DFT results

Crystal & Theory & Remark & Result \\
\hline
Bi2Te2S on GeBi2Te4 & r2SCAN+rVV10 & - & E$_{b}$ 14.66 meV Å⁻²; interlayer separation 3.601 Å \\
2D heterostructure MoO$_{3}$/MgAl$_{2}$S$_{4}$ & r2SCAN+rVV10 & unreliable, as it has next to no gap & E$_{b}$ 11.45 meV Å⁻² \\
2D heterostructure ZrNCl/ZrSe$_{2}$ & r2SCAN+rVV10 & - & E$_{b}$ 12.5 meV Å⁻²; interlayer separation 3.39 Å; interface dipole -0.0781 eV \\
2D heterostructure PtTeSe/WS$_{2}$ & r2SCAN+rVV10 & - & E$_{b}$ 16.0 meV Å⁻²; interlayer separation 3.40 Å; interface dipole 0.0552 eV \\
2D heterostructure PtS$_{2}$/Mo$_{0.75}$W$_{0.25}$Se$_{2}$ & r2SCAN+rVV10 & - & E$_{b}$ 16.23 meV Å⁻²; interlayer separation 3.428 Å; interface dipole 0.105 eV \\
BiI3 on InSe & r2SCAN+rVV10 & - & E$_{b}$ 10.05 meV Å⁻²; interlayer separation 3.662 Å; interface dipole -0.008 eV \\
MoTeS on SbI3 & r2SCAN+rVV10 & - & E$_{b}$ 12.93 meV Å⁻²; interlayer separation 3.528 Å; interface dipole 0.108 eV \\